Formula, Symmetry, Theory, Result
ordered W0.5Mo0.5S2, "Amm2, #38", r2SCAN+rVV10, Δa/a (%) per 1% ΔV/V 0.07; percentage b-axis strain at 1% volumetric strain 0.83; Δc/c_0 in percent at a ΔV/V_0 of 1% 0.11
Ag2CuAsS4, I-4, r2SCAN meta-GGA, Δa/a (%) per 1% ΔV/V 0.26; Δc/c_0 in percent at a ΔV/V_0 of 1% 0.48
scheelite-type calcium tungsten oxide, -, r2SCAN meta-GGA, Δa/a (%) per 1% ΔV/V 0.30; Δc/c_0 in percent at a ΔV/V_0 of 1% 0.41
Zr5Pb3Se, P63/mcm, r2SCAN meta-GGA, Δa/a (%) per 1% ΔV/V 0.30; Δc/c_0 in percent at a ΔV/V_0 of 1% 0.41
Ba3SrTa2O9, P-3m1, r2SCAN meta-GGA, Δa/a (%) per 1% ΔV/V 0.20; Δc/c_0 in percent at a ΔV/V_0 of 1% 0.60
Be2(BO3)(OH)·H2O, P1, r2SCAN+rVV10, Δa/a (%) per 1% ΔV/V 0.10; percentage b-axis strain at 1% volumetric strain 0.11; Δc/c_0 in percent at a ΔV/V_0 of 1% 0.80
ZnC2O4·2H2O, C2/c, r2SCAN+rVV10, Δa/a (%) per 1% ΔV/V 0.91; percentage b-axis strain at 1% volumetric strain 0.03; Δc/c_0 in percent at a ΔV/V_0 of 1% 0.36
beta-rhenium dioxide, -, r2SCAN meta-GGA, Δa/a (%) per 1% ΔV/V 0.41; percentage b-axis strain at 1% volumetric strain 0.27; Δc/c_0 in percent at a ΔV/V_0 of 1% 0.32
Sr5Al2F16, Ccce, r2SCAN meta-GGA, Δa/a (%) per 1% ΔV/V 0.41; percentage b-axis strain at 1% volumetric strain 0.20; Δc/c_0 in percent at a ΔV/V_0 of 1% 0.39
CaMg2Au, Cmcm, r2SCAN meta-GGA, Δa/a (%) per 1% ΔV/V 0.29; percentage b-axis strain at 1% volumetric strain 0.39; Δc/c_0 in percent at a ΔV/V_0 of 1% 0.31
K4EuP2S8, "Ibam, #72", r2SCAN+rVV10, Δa/a (%) per 1% ΔV/V 0.31; percentage b-axis strain at 1% volumetric strain 0.43; Δc/c_0 in percent at a ΔV/V_0 of 1% 0.26
Sr3EuRhO6, "R-3c, #167", r2SCAN meta-GGA, Δa/a (%) per 1% ΔV/V 0.38; Δc/c_0 in percent at a ΔV/V_0 of 1% 0.23